DFT results

- orthorhombic Cu3InO6 (Cmmm): DFT-r2SCAN (remark: without LO-TO splitting) highest optical phonon frequency at Γ 673 cm⁻¹
- tetragonal Pd4CuSb2 (P4/mmm): DFT-r2SCAN CIE L* 72, colour parameter a* 8, b* value 18, C* value in CIELAB color space 19
- tetragonal Ir2NiGa (P4/mmm): DFT-r2SCAN interband ε_2 at 0.5 eV 58, interband ε_2 at 0.75 eV 50, interband ε_2 at 1 eV 46, interband ε_2 at 1.25 eV 37, interband ε_2 at 1.5 eV 33, interband ε_2 at 2 eV 26
- orthorhombic Ba8Mn8O23 (Amm2): r2SCAN+U theoretical density 5.91 g/cm³, energy relative to the most stable decomposition products -4 meV/atom